First-principles data

- HfSSe in Pnma: r2SCAN meta-GGA bulk modulus B 83 GPa
- Cu<sub>2</sub>Co<sub>3</sub>O<sub>8</sub> in P-1: r²SCAN+U bulk modulus B 208 GPa
- AgScO<sub>2</sub> in P6<sub>3</sub>/mmc: r2SCAN meta-GGA bulk modulus B 137 GPa
- Fe<sub>3</sub>Co<sub>2</sub>Rh<sub>3</sub> in Cmmm: r2SCAN meta-GGA bulk modulus B 204 GPa
- magnesium metaphosphate (MgP<sub>2</sub>O<sub>6</sub>) in P-31m: r2SCAN meta-GGA bulk modulus B 190 GPa
- Y<sub>5</sub>RuRh<sub>4</sub> in P4/mmm: r2SCAN meta-GGA bulk modulus B 118 GPa
- SmHf<sub>2</sub>Rh<sub>3</sub> in P4/mmm: DFT (PBEsol) bulk modulus B 151 GPa
- La<sub>4</sub>CuSi<sub>3</sub> in Pmm2: r2SCAN meta-GGA bulk modulus B 60 GPa
- Ti3InSi2 in P4/mmm: PET-OMAD-S (machine-learned potential) bulk modulus B 127 GPa
- Th<sub>3</sub>SnO<sub>7</sub> in P4/nmm: r2SCAN meta-GGA bulk modulus B 90 GPa
- BCN in R-3m: r2SCAN meta-GGA bulk modulus B 128 GPa
- Hf<sub>2</sub>CoAl<sub>8</sub> in P4/mmm: r2SCAN meta-GGA bulk modulus B 120 GPa
- TaNb5Si2 in P-4m2: DFT (PBEsol) bulk modulus B 198 GPa
- K<sub>2</sub>CoO<sub>2</sub>F in P-3m1: HSE06 hybrid DFT bulk modulus B 104 GPa
- Cs<sub>2</sub>SrCdI<sub>6</sub> in I4/m: r²SCAN+rVV10 bulk modulus B 20 GPa
- Ba<sub>4</sub>Co<sub>2</sub>AuZn in P-6m2: SevenNet-0 (machine-learned potential) bulk modulus B 10 GPa